Simulation summary

rhombohedral LaMg3Ni8 (R3m)
functional: r2SCAN
saturation magnetisation μ_0M_s: 0.12 T
spin polarization of the density of states at the Fermi level: -42 %